Calculated properties

Formula & Symmetry & System & Method & Ionisation energy of the defect's deepest level with respect to the closer band edge [eV] & Dopant donor ionization energy E$_{C}$ − E$_{D}$ [eV] \\
\hline
CsH$_{3}$Sr & Pm-3m & La substitutional on Sr & r2SCAN, against HSE06's band edges & 1.08 & 1.08 \\